DFT results

r2SCAN gives La2YFeN4 [Pmmm] a volume of the unit cell of 119.8 Å³ and a number of formula units Z of 1.